Computed values

TaInBa2O6 [P4/mmm, no. 123]; r²SCAN+rVV10; volume of the unit cell (Z = 1) 142.8 Å³
Al4ScYN6 [Pm, no. 6]; PET-MAD-S 1.6+D3(BJ) (machine-learned potential); volume of the unit cell 119.5 Å³; number of atoms in the cell 12
Zn2AgLi [Fm-3m, no. 225]; PET-OMAD-S (machine-learned potential); volume of the unit cell 230.4 Å³; number of formula units Z 4; volume per atom 14.40 Å³
SrBa2Ge2 [Pnma, no. 62]; DFT-r2SCAN; volume of the unit cell (20 atoms) 665.0 Å³
GaY7N8 [P-6m2, no. 187]; DFT-PBEsol; volume of the unit cell 258.7 Å³; number of formula units Z 1
CuBSeS [Cc, no. 9]; DFT-r2SCAN; volume of the unit cell 246.7 Å³; number of atoms in the cell 16
Nd2C3N6 [C2/m, no. 12]; DFT-r2SCAN; volume of the unit cell (22 atoms) 311.7 Å³; volume per atom 14.17 Å³
PbSnZnSe3 [P3m1]; PET-OMat-S (machine-learned potential) (remark: doubtful: it relaxed to a cell whose proportions differ from the given one's by over 8%); volume of the unit cell 162.5 Å³; number of formula units Z 1; volume per atom 27.08 Å³
Hf2Ti2C3H [C2/m, no. 12]; DFT-r2SCAN; volume of the unit cell (Z = 2) 182.4 Å³
Sn3N4 [P31c]; PET-OMAD-S (machine-learned potential); volume of the unit cell (28 atoms) 473.2 Å³; volume per atom 16.90 Å³
BaPdSnBi [Cmcm]; r²SCAN+rVV10; volume of the unit cell 464.0 Å³; number of formula units Z 4
BaScP [P4/nmm]; DFT-PBEsol; volume of the unit cell (6 atoms) 182.4 Å³
BiCuCa [P4/nmm, no. 129]; DFT (LDA); volume of the unit cell 137.0 Å³; number of formula units Z 2
AlBN2 [Pmm2, no. 25]; rev-vdW-DF2; volume of the unit cell (Z = 2) 86.45 Å³; volume per atom 10.81 Å³
Sc3CrN4 [P2/c]; DFT-r2SCAN (remark: not the ground state); volume of the unit cell (Z = 2) 172.6 Å³
antiperovskite AlSc3C [Pm-3m, no. 221]; MS2; volume of the unit cell (5 atoms) 91.88 Å³; volume per atom 18.38 Å³